{"formula": "AgScC", "sg": "P-1", "xc": "DFT-r2SCAN", "unit cell volume (36 atoms) [Å³]": 535.0, "volume per atom [Å³]": 14.86}
{"formula": "IrNi3Ge2", "sg": "Pmc21", "xc": "DFT-r2SCAN", "unit cell volume (12 atoms) [Å³]": 148.7}
{"formula": "tetragonal AGS", "xc": "DFT-PBE", "unit cell volume (16 atoms) [Å³]": 353.8, "volume per atom [Å³]": 22.11}
{"formula": "TiNiSi", "sg": "P-62m", "xc": "DFT-r2SCAN", "unit cell volume (9 atoms) [Å³]": 116.5}
{"formula": "Ir2CaGe2", "sg": "I4/mmm", "xc": "DFT-PBEsol", "unit cell volume (10 atoms) [Å³]": 176.6, "volume per atom [Å³]": 17.66}
{"formula": "GaMn2LiO4", "sg": "I-42m", "xc": "BLYP", "remark": "not the ground state", "unit cell volume (Z = 2) [Å³]": 209.1}
{"formula": "SbF3", "sg": "Ama2", "xc": "DFT-PBEsol", "unit cell volume (Z = 4) [Å³]": 260.5, "volume per atom [Å³]": 16.28}
{"formula": "Mo2TiS8", "sg": "P-3m1", "xc": "rev-vdW-DF2", "unit cell volume [Å³]": 256.1, "number of atoms in the cell": 11}